Calculated properties

r2SCAN+rVV10 run on Ru(10-10) contact to 1L WSSe (S side down) finished: unrelaxed W_sep = 1.484 J/m^2, out-of-plane spacing between the 2D layer and the electrode = 2.153 angstrom, work function Φ of the contact = 4.844 eV, vacuum level (VL) shift due to the added sheet = -0.860 eV
r2SCAN+rVV10 run on Cu3Au(111) contact to 1L SnS2 (remark: the sheet didn't stay whole) finished: unrelaxed W_sep = 1.474 J/m^2, out-of-plane spacing between the 2D layer and the electrode = 2.062 angstrom, work function Φ of the contact = 4.783 eV, vacuum level (VL) shift due to the added sheet = 0.353 eV
r2SCAN+rVV10 run on monolayer antimonene on Pt(110) (remark: the sheet didn't stay whole) finished: unrelaxed W_sep = 3.771 J/m^2, out-of-plane spacing between the 2D layer and the electrode = 1.802 angstrom, work function Φ of the contact = 5.442 eV, vacuum level (VL) shift due to the added sheet = -1.140 eV
r2SCAN+rVV10 run on monolayer Sb2Te3 on Ir(111) finished: unrelaxed W_sep = 1.87 J/m^2, out-of-plane spacing between the 2D layer and the electrode = 2.29 angstrom, work function Φ of the contact = 5.56 eV, vacuum level (VL) shift due to the added sheet = -1.05 eV